First-principles data

| Crystal | Space group | System | Method | Remark | Specific surface energy [J/m²] |
|---|---|---|---|---|---|
| KFeO2 | P31c | (21-30) surface | DFT-r2SCAN | perhaps lowered by a distortion | 0.7 |
| SnAu2F8(01-1) slab | #2 | outermost layer F, subsurface F and F | r2SCAN+rVV10 | - | 0.2 |
| Sn2Cs2O3(0001) slab | #166 | - | DFT-r2SCAN | - | 0.2 |
| cesium aluminate(331) slab | #227 | - | DFT-r2SCAN | - | 1.1 |
| NiCaSi2(11-20) slab | #194 | 7.7 Å film | DFT-PBEsol | - | 1.2 |
| TiSc3N3(201) slab | #8 | - | DFT-r2SCAN | - | 1.9 |
| Y2CoRu3 | R-3m | (10-11) surface, ending in half a plane of Ru over Y | DFT-r2SCAN | - | 1.9 |
| plutonium trichloride(0001) slab | #176 | 10.4 Å film | CHGNet 0.3.0 (machine-learned potential) | - | 0.1 |
| NdCsTe2(10-14) slab | #166 | outermost layer Te, subsurface CsNd | r2SCAN+rVV10 | - | 0.4 |
| L21 AlTiZr2(111) slab | - | - | DFT-r2SCAN | - | 1.9 |
| Ga5MnSc6(001) slab | #71 | 13.9 Å film | HISS | doubtful: it includes the strain energy of another functional's geometry | 1.3 |
| Pb2Ag5O6(0001) slab | #162 | outermost layer a half-occupied layer of Pb, subsurface 3 O | DFT-r2SCAN | - | 1.0 |